Simulation summary

Calculations on CaLaMnSnO6 (No. 1) with r2SCAN+U yield an other spins edge below the valence band top of 1.49 eV and an other spins edge above the conduction band bottom of 1.53 eV. With DFT-r2SCAN, we obtain for K6CuF12 (No. 148) an other spins edge below the valence band top of 0.55 eV and an other spins edge above the conduction band bottom of 5.65 eV. Calculations on AgPuF6 (No. 163) with r2SCAN+U yield an other spins edge below the valence band top of 0.14 eV and an other spins edge above the conduction band bottom of 0.47 eV. With r2SCAN+rVV10, we obtain for C10H13Cl3N4Ni (No. 9) an other spins edge below the valence band top of 0.05 eV and an other spins edge above the conduction band bottom of 1.50 eV. Calculations on Rb2CrBrCl3 (Aea2) with r2SCAN+U+rVV10 yield an other spins edge below the valence band top of 2.34 eV and an other spins edge above the conduction band bottom of 1.88 eV. Calculations on TlTi2Cl6 (C2/m) with r2SCAN+U+rVV10 yield an other spins edge below the valence band top of 2.11 eV and an other spins edge above the conduction band bottom of 1.39 eV. With r2SCAN+U, we obtain for CuRu3O12 (R3c) an other spins edge below the valence band top of 1.26 eV and an other spins edge above the conduction band bottom of 0.20 eV. With r2SCAN+rVV10, we obtain for CsRbNbCl6 (No. 163) an other spins edge below the valence band top of 2.47 eV and an other spins edge above the conduction band bottom of 0.43 eV. Calculations on Fr2RbCmCl6 (Fm-3m) with r2SCAN+rVV10 yield an other spins edge below the valence band top of 0.69 eV and an other spins edge above the conduction band bottom of 0.51 eV. With r2SCAN+rVV10, we obtain for C10H22Cl2CuN2O8S2 (No. 2) an other spins edge below the valence band top of 1.38 eV and an other spins edge above the conduction band bottom of 2.83 eV. Calculations on MgV4S8 (No. 2) with DFT-r2SCAN yield an other spins edge below the valence band top of 0.34 eV and an other spins edge above the conduction band bottom of 0.29 eV. Calculations on Fr3(SO4)2 (No. 12) with DFT-r2SCAN yield an other spins edge below the valence band top of 0.25 eV and an other spins edge above the conduction band bottom of 5.26 eV. With r2SCAN+U, we obtain for MgMnUO6 (No. 102) an other spins edge below the valence band top of 0.05 eV and an other spins edge above the conduction band bottom of 0.55 eV. With r2SCAN+U, we obtain for HfVO4 (No. 12) an other spins edge below the valence band top of 1.92 eV and an other spins edge above the conduction band bottom of 0.67 eV. With r2SCAN+U, we obtain for LaFeO4 (I41/amd) an other spins edge below the valence band top of 1.05 eV and an other spins edge above the conduction band bottom of 1.01 eV.